{"formula": "Ca₂Ga₅Pd₄", "sg": "Fmmm", "xc": "r2SCAN", "unit-cell volume [Å³]": 815.3, "number of formula units Z": 4}
{"formula": "Be₃Ir₄Zn", "sg": "P4/mmm", "xc": "r2SCAN", "unit-cell volume (8 atoms) [Å³]": 92.00}